When CoSnY (Pnma, orthorhombic) is calculated with r²SCAN, the total magnetic moment is 0.00 μB per formula unit.